CrFe2 [P-3m1]; r²SCAN; intraband plasma frequency 5.24 eV; root mean square (RMS) electron velocity on the Fermi surface 3.81 ×10⁵ m/s; λ × ρ0 7.58 ×10⁻¹⁶ Ω m²; lowest Drude plasma frequency 4.78 eV; maximum plasma frequency 6.04 eV; ρ × λ (best axis) 5.94 ×10⁻¹⁶ Ω m²
NiPt2Cu [P4/mmm]; r²SCAN; intraband plasma frequency 6.26 eV; root mean square (RMS) electron velocity on the Fermi surface 5.41 ×10⁵ m/s; λ × ρ0 7.76 ×10⁻¹⁶ Ω m²; lowest Drude plasma frequency 5.94 eV; maximum plasma frequency 6.41 eV; ρ × λ (best axis) 7.46 ×10⁻¹⁶ Ω m²
Ti4AlCO2 [P63/mmc]; r²SCAN; intraband plasma frequency 2.94 eV; root mean square (RMS) electron velocity on the Fermi surface 2.58 ×10⁵ m/s; λ × ρ0 15.8 ×10⁻¹⁶ Ω m²; lowest Drude plasma frequency 2.58 eV; maximum plasma frequency 3.10 eV; ρ × λ (best axis) 14.1 ×10⁻¹⁶ Ω m²
Ca2Ni2O5 [Pbam]; r2SCAN+U; intraband plasma frequency 1.74 eV; root mean square (RMS) electron velocity on the Fermi surface 2.19 ×10⁵ m/s; λ × ρ0 45.3 ×10⁻¹⁶ Ω m²; lowest Drude plasma frequency 0.97 eV; maximum plasma frequency 2.68 eV; ρ × λ (best axis) 22.9 ×10⁻¹⁶ Ω m²
Y2MgPt3Ge4 [P-4m2]; r²SCAN; intraband plasma frequency 4.48 eV; root mean square (RMS) electron velocity on the Fermi surface 7.07 ×10⁵ m/s; λ × ρ0 17.8 ×10⁻¹⁶ Ω m²; lowest Drude plasma frequency 3.65 eV; maximum plasma frequency 4.84 eV; ρ × λ (best axis) 15.9 ×10⁻¹⁶ Ω m²
ZrPt8Al2 [Immm]; r²SCAN; intraband plasma frequency 3.84 eV; root mean square (RMS) electron velocity on the Fermi surface 4.08 ×10⁵ m/s; λ × ρ0 15.5 ×10⁻¹⁶ Ω m²; lowest Drude plasma frequency 3.34 eV; maximum plasma frequency 4.20 eV; ρ × λ (best axis) 14.1 ×10⁻¹⁶ Ω m²
Cu2AsCl6 [C2/c]; r2SCAN+U+rVV10; intraband plasma frequency 0.50 eV; root mean square (RMS) electron velocity on the Fermi surface 0.84 ×10⁵ m/s; λ × ρ0 177 ×10⁻¹⁶ Ω m²; lowest Drude plasma frequency 0.18 eV; maximum plasma frequency 0.77 eV; ρ × λ (best axis) 76.1 ×10⁻¹⁶ Ω m²
ordered LaIr2Sb1.5As0.5 [P-4m2]; r²SCAN; intraband plasma frequency 3.03 eV; root mean square (RMS) electron velocity on the Fermi surface 3.80 ×10⁵ m/s; λ × ρ0 22.3 ×10⁻¹⁶ Ω m²; lowest Drude plasma frequency 2.02 eV; maximum plasma frequency 3.43 eV; ρ × λ (best axis) 17.8 ×10⁻¹⁶ Ω m²
Pd4Ag3Au4 [Immm]; r²SCAN; intraband plasma frequency 5.50 eV; root mean square (RMS) electron velocity on the Fermi surface 7.53 ×10⁵ m/s; λ × ρ0 12.8 ×10⁻¹⁶ Ω m²; lowest Drude plasma frequency 4.61 eV; maximum plasma frequency 6.55 eV; ρ × λ (best axis) 9.12 ×10⁻¹⁶ Ω m²
Mg7In5 [C2/m]; r²SCAN; intraband plasma frequency 6.22 eV; root mean square (RMS) electron velocity on the Fermi surface 9.40 ×10⁵ m/s; λ × ρ0 13.0 ×10⁻¹⁶ Ω m²; lowest Drude plasma frequency 5.82 eV; maximum plasma frequency 6.51 eV; ρ × λ (best axis) 12.2 ×10⁻¹⁶ Ω m²
BaNi9As5 [P63/mmc]; r²SCAN; intraband plasma frequency 2.23 eV; root mean square (RMS) electron velocity on the Fermi surface 2.11 ×10⁵ m/s; λ × ρ0 22.6 ×10⁻¹⁶ Ω m²; lowest Drude plasma frequency 1.51 eV; maximum plasma frequency 2.51 eV; ρ × λ (best axis) 18.7 ×10⁻¹⁶ Ω m²
La6PdAg [I4/mmm]; r²SCAN; intraband plasma frequency 2.92 eV; root mean square (RMS) electron velocity on the Fermi surface 2.86 ×10⁵ m/s; λ × ρ0 18.3 ×10⁻¹⁶ Ω m²; lowest Drude plasma frequency 2.86 eV; maximum plasma frequency 2.95 eV; ρ × λ (best axis) 16.9 ×10⁻¹⁶ Ω m²
CaYNi4Si4 [P4/mmm]; r²SCAN; intraband plasma frequency 4.74 eV; root mean square (RMS) electron velocity on the Fermi surface 4.86 ×10⁵ m/s; λ × ρ0 11.2 ×10⁻¹⁶ Ω m²; lowest Drude plasma frequency 4.58 eV; maximum plasma frequency 4.81 eV; ρ × λ (best axis) 10.4 ×10⁻¹⁶ Ω m²
Ti2NbSnN [Cmcm]; r²SCAN; intraband plasma frequency 3.37 eV; root mean square (RMS) electron velocity on the Fermi surface 3.41 ×10⁵ m/s; λ × ρ0 16.0 ×10⁻¹⁶ Ω m²; lowest Drude plasma frequency 2.93 eV; maximum plasma frequency 3.63 eV; ρ × λ (best axis) 14.3 ×10⁻¹⁶ Ω m²
La3MgPt2AuIn2 [Amm2]; r²SCAN; intraband plasma frequency 3.07 eV; root mean square (RMS) electron velocity on the Fermi surface 3.42 ×10⁵ m/s; λ × ρ0 19.8 ×10⁻¹⁶ Ω m²; lowest Drude plasma frequency 2.37 eV; maximum plasma frequency 4.04 eV; ρ × λ (best axis) 11.9 ×10⁻¹⁶ Ω m²
Co8Pd [I4/mmm]; r²SCAN; intraband plasma frequency 6.70 eV; root mean square (RMS) electron velocity on the Fermi surface 5.40 ×10⁵ m/s; λ × ρ0 7.72 ×10⁻¹⁶ Ω m²; lowest Drude plasma frequency 6.66 eV; maximum plasma frequency 6.72 eV; ρ × λ (best axis) 6.77 ×10⁻¹⁶ Ω m²